Simulation summary

amorphous InGaZnO4, Ni on Ga's site
functional: HSE06 hybrid DFT
remark: this method failed its lab check; a learned potential made the glass
std. dev. of the 0/-1 charge transition level (above VBM, over sites): 0.25 eV